compound; symmetry; system; theory; result
trigonal F₆GeRb₂; -; -; r2SCAN; "mean Rb Bader volume 23.9 Å³; mean Ge Bader volume 5.5 Å³; mean F Bader volume 14.5 Å³"
CaO₈P₂Zn₂; P1̄; -; r2SCAN; "ε∞ 2.75; ionic dielectric constant 4.62; refraction index 1.66; birefringence δ 0.038; reflectance in the transparent region below the gap 0.061; αel 14.5 Å³ per formula unit"
Ge4SeS3; P-1; at 600 K; r2SCAN+rVV10; "cubic-to-harmonic force ratio in percent at classical thermal displacements 26; percent of heat-carrying phonon scattering due to four-phonon processes 16; percent of lattice heat conduction due to interband phonon tunneling 11"
Li₂In intermetallic; Cmcm; -; HSE06; DOS near EF (about ±0.2 eV) 0.228 states/eV per atom
calcium silver zinc fluoride (CaAg₂ZnF₈); P1̄; -; r2SCAN; "average Ag Bader charge 1.28 e; average Ca Bader charge 1.70 e; average Zn Bader charge 1.55 e; average F Bader charge -0.72 e"
BaCu₄O₁₇P₄Ti; P42₁2; -; r2SCAN and HSE06; "max. longitudinal piezo coefficient e 0.00 C m⁻²; maximum d33 over all directions 0.0 pC/N; maximum shear piezoelectric coefficient d 0.1 pC/N; hydrostatic charge coefficient dh (absolute value) 0.0 pC/N; largest longitudinal open-circuit electric field per unit uniaxial stress 0.0 mV m/N; max. coupling kt² 0.0 %"
ordered Ga₀.₁₂₅Al₀.₈₇₅N; Cm; -; r2SCAN; "largest linear electro-optic coefficient 2.07 pm/V; largest EO figure of merit n³r 19.5 pm/V; largest n³r divided by the dielectric constant along the field 2.11 pm/V"
GeO₃Sr; C2/c; T/K = 600; r2SCAN; "cubic-to-harmonic force ratio in percent at classical thermal displacements 23; percent of heat-carrying phonon scattering due to four-phonon processes 21; percent of lattice heat conduction due to interband phonon tunneling 43"